Task: estimate the r²SCAN result for CmTa2O7 (space group C2/m).
Answer: distance between the nearest tantalum and oxygen atoms 1.90 Å and Cm–O nearest-neighbor distance 2.34 Å

Task: estimate the r2SCAN+rVV10 result for diholmium triselenide (space group Fddd).
Answer: average phonon frequency of the Ho atoms 105 1/cm and average phonon frequency of the Se atoms 143 1/cm

Task: estimate the PET-OMat-S (machine-learned potential) result for CsZnSbBr6 (space group P312).
Answer: Voigt–Reuss–Hill shear modulus 4.55 GPa, VRH Young's modulus 12.10 GPa, elastic stiffness constant C11 23.41 GPa, elastic stiffness constant C12 12.08 GPa, elastic stiffness constant C13 7.89 GPa and elastic stiffness constant C33 12.43 GPa

Q: What does r2SCAN+rVV10 give for Cs2Li2BaI6 (space group C2/m)?
A: The Li NQCC (absolute value) is 0.200 MHz, the highest nuclear quadrupole resonance frequency of lithium is 0.100 MHz, the Vzz(Ba) is -5.04 ×10²¹ V/m², the EFG asymmetry parameter η at the Ba site is 0.11, the Ba NQCC (absolute value) is 28.8 MHz and the highest nuclear quadrupole resonance frequency of barium is 14.4 MHz.

Task: estimate the HSE06+SOC result for holes in AsTeS2 (space group P1).
Answer: S at carrier concentration 1e+18 cm⁻³ and T = 300 K 587 μV K⁻¹, S at carrier concentration 1e+19 cm⁻³ and T = 300 K 391 μV K⁻¹, S at carrier concentration 1e+20 cm⁻³ and T = 300 K 206 μV K⁻¹ and S at carrier concentration 1e+21 cm⁻³ and T = 300 K 51 μV K⁻¹

Task: estimate the r²SCAN result for Zr3PdPt2ZnIn2 (space group Amm2).
Answer: Vzz(Pd) 6.53 ×10²¹ V/m², EFG asymmetry parameter η at the Pd site 0.38, Pd NQCC (absolute value) 104 MHz, highest nuclear quadrupole resonance frequency of palladium 30.4 MHz, Vzz(Zn) 1.35 ×10²¹ V/m² and EFG asymmetry parameter η at the Zn site 0.64

Task: estimate the r2SCAN+rVV10 result for MnSb(10-10) grown on Li2AgSb(110).
Answer: smallest cross-interface atomic separation 2.72 Å and interface dipole Δ 1.28 eV

Q: What does r²SCAN give for glassy Fe–Co–B (79 at.% Fe, 8 at.% Co and 13 at.% B) (remark: a learned potential made the glass)?
A: The ρ is 7.523 g/cm^3, the mean coordination number ⟨r⟩ is 12.365, the average bond length is 2.511 Å and the formation energy per atom is 0.064 eV atom⁻¹.